First-principles data

compound, symmetry, functional, conventional cell volume [Å³], number of atoms in the cell
manganese rhodium iridium silicide MnRhIrSi, F-43m, DFT-r2SCAN, 212.5, 16